Computed values

Q: What does DFT-r2SCAN give for TiNbPt6 [P4/mmm]?
A: The unit-cell volume is 123.3 Å³, the number of atoms in the cell is 8 and the volume per atom is 15.42 Å³.

Task: estimate the DFT-PBE result for Ho2NiIn3 [No. 194].
Answer: unit-cell volume (12 atoms) 268.8 Å³